Calculated properties

Formula & Space group & measured & Theory & Result \\
\hline
NbSbO4 & No. 2 & NbSbO4 (stibiocolumbite, Pna21): density = 5.728 g/cm³ (calculated from X-ray cell) & r²SCAN & E_hull 42 meV/atom; cohesive energy Ec 5.65 eV atom⁻¹; density 5.53 g cm⁻³; formation energy with SOC -2.253 eV atom⁻¹ \\
γ-silver tungstate & - & Ag2WO4 (high-temperature, Pnn2): density = 7.88 g/cm³; Ag2WO4 (phase not stated): formation enthalpy = -221.2 kcal/mol (298 K) & r²SCAN & E_hull 16 meV/atom; cohesive energy Ec 4.98 eV atom⁻¹; density 7.55 g cm⁻³; formation energy with SOC -1.384 eV atom⁻¹ \\
Rb2Sb3 & No. 69 & - & r²SCAN+rVV10 & E_hull 13 meV/atom; cohesive energy Ec 2.46 eV atom⁻¹; density 4.29 g cm⁻³; formation energy with SOC -0.460 eV atom⁻¹ \\
rock salt lithium chloride & - & cohesive energy = 3.58 eV per atom (NaCl type), density = 2.07 g/cm³ (theoretical density) & r²SCAN & E_hull 0.0 meV/atom; cohesive energy Ec 3.51 eV atom⁻¹; density 2.11 g cm⁻³ \\
LaPdSbO6 & No. 149 & - & r²SCAN & E_hull 0.0 meV/atom; cohesive energy Ec 4.98 eV atom⁻¹; density 6.19 g cm⁻³; formation energy with SOC -1.906 eV atom⁻¹ \\
C22H18Cu4I4N4S2 & No. 2 & - & r²SCAN+rVV10 & E_hull 238 meV/atom; cohesive energy Ec 4.82 eV atom⁻¹; density 2.79 g cm⁻³; formation energy with SOC -0.019 eV atom⁻¹ \\
AgRhCl4 & C2/m & - & r²SCAN+rVV10 & E_hull 41 meV/atom; cohesive energy Ec 3.18 eV atom⁻¹; density 4.49 g cm⁻³ \\
Rb4La3NpSe8 & No. 166 & - & r²SCAN+rVV10 & E_hull 1 meV/atom; cohesive energy Ec 4.67 eV atom⁻¹; density 5.08 g cm⁻³; formation energy with SOC -2.000 eV atom⁻¹ \\
Ba3Ir2NbO9 & P63/mmc & - & r²SCAN & E_hull 5 meV/atom; cohesive energy Ec 5.86 eV atom⁻¹; density 8.33 g cm⁻³; formation energy with SOC -2.382 eV atom⁻¹ \\
NaTlSrCl6 & No. 163 & - & r²SCAN+rVV10 & E_hull 39 meV/atom; cohesive energy Ec 3.31 eV atom⁻¹; density 3.48 g cm⁻³; formation energy with SOC -1.823 eV atom⁻¹ \\
SrHf(AsO4)2 & C2/m & - & r²SCAN & E_hull 7 meV/atom; cohesive energy Ec 5.45 eV atom⁻¹; density 5.07 g cm⁻³; formation energy with SOC -2.392 eV atom⁻¹ \\
Cs3HgCl5 & No. 140 & - & r²SCAN+rVV10 & E_hull 9 meV/atom; cohesive energy Ec 2.94 eV atom⁻¹; density 4.16 g cm⁻³; formation energy with SOC -1.868 eV atom⁻¹ \\
Rb2CaHgF6 & Fm-3m & - & r²SCAN & E_hull 8 meV/atom; cohesive energy Ec 3.87 eV atom⁻¹; density 4.81 g cm⁻³; formation energy with SOC -2.933 eV atom⁻¹ \\
GaSe2 & No. 1 & - & r²SCAN+rVV10 & E_hull 118 meV/atom; cohesive energy Ec 3.27 eV atom⁻¹; density 4.97 g cm⁻³ \\
FeGeOSe & No. 19 & - & r²SCAN & E_hull 190 meV/atom; cohesive energy Ec 4.18 eV atom⁻¹; density 5.20 g cm⁻³ \\
CsC3ON3 & P21/c & - & r²SCAN & E_hull 528 meV/atom; cohesive energy Ec 5.12 eV atom⁻¹; density 2.64 g cm⁻³ \\